r²SCAN+rVV10 predicts that PbSe(100) grown on AlGaAs$_{2}$(100) [zincblende (110)] has a W$_{sep}$ of 0.652 J/m², a minimum atom–atom distance between film and substrate of 2.41 Å and an interfacial dipole energy of -0.641 eV. r²SCAN+rVV10 gives RbAu(110) grown on WSe$_{2}$(0001) a W$_{sep}$ of 0.379 J/m², a minimum atom–atom distance between film and substrate of 3.41 Å and an interfacial dipole energy of -0.677 eV.